Simulation summary

r2SCAN predicts that Y7Rh6Sn23 (P-3m1) has a unit cell volume (36 atoms) of 836.3 Å³ and a volume per atom of 23.23 Å³.
r2SCAN predicts that In₂PtK (Cmcm) has a unit cell volume (16 atoms) of 424.6 Å³ and a volume per atom of 26.54 Å³.